Calculated properties

Compound  Symmetry  Theory  Result
Nb2C (diniobium carbide)  P-3m1, No. 164  PW91  volume of the unit cell (3 atoms) 42.56 Å³
V2NiRbO7  P2/c, No. 13  PBE+U  volume of the unit cell 288.0 Å³; number of formula units Z 2; volume per atom 13.09 Å³
Ni2LaAs2  I4/mmm, No. 139  r2SCAN  volume of the unit cell (10 atoms) 173.5 Å³; volume per atom 17.35 Å³
MoTa2Si6  C222, No. 21  MACE-MPA-0 (machine-learned potential)  volume of the unit cell 254.5 Å³; number of formula units Z 2
VYS3  C2/m, No. 12  r2SCAN+rVV10  volume of the unit cell 422.4 Å³; number of formula units Z 4
δ-AuSn  P63/mmc  PBEsol  volume of the unit cell (4 atoms) 90.18 Å³; volume per atom 22.54 Å³
RbSbF6 (rubidium hexafluoroantimonate)  R-3, No. 148  r2SCAN  volume of the unit cell (hexagonal axes) 386.6 Å³; number of atoms in the cell 24
PtZr4Si2  Cmmm, No. 65  r2SCAN  volume of the unit cell 263.3 Å³; number of atoms in the cell 14; volume per atom 18.81 Å³
BiVO4 (BVO)  Cmcm, No. 63  PBE  volume of the unit cell 401.3 Å³; number of atoms in the cell 24; volume per atom 16.72 Å³
ZnMg3Na2Rb2As4  Fmm2, No. 42  vdW-DF2  volume of the unit cell 1356 Å³; number of atoms in the cell 48
Rb3K3Zn4Sn3Se13  R3m  HSE06+D3  volume of the unit cell (hexagonal axes, Z = 3) 2643 Å³
BiTlNa2IBr5  P1, No. 1  PET-OMat-S (machine-learned potential)  volume of the unit cell (10 atoms) 370.1 Å³